crystal, symmetry, system, theory, result
tetragonal Fe5SiAs, #123, (001) plane strained biaxially by -2%, PBEsol, out-of-plane strain ε⊥ for the (001) orientation 3.958 %
trigonal Zr33PdAu11C30 (zirconium palladium gold carbide), #157, -, r2SCAN, density 8.67 g cm⁻³; cohesive energy 6.96 eV per atom; density of states at the Fermi energy 0.30 per eV per atom
YCo2SiB, I4mm, -, r2SCAN, Vzz(Y) -4.40 ×10²¹ V/m²; asymmetry parameter η of the Y EFG tensor 0.00; Vzz(Co) -1.36 ×10²¹ V/m²; asymmetry parameter η of the Co EFG tensor 0.64; magnitude of CQ(Co) 13.8 MHz; highest Co NQR frequency 2.82 MHz
rhombohedral TiTa3O6 (titanium tantalum oxide), #148, 600 K, r2SCAN+U, ω at 50% κph accumulation (100 nm grains) 62 cm-1; ω at 90% κph accumulation (100 nm grains) 165 cm-1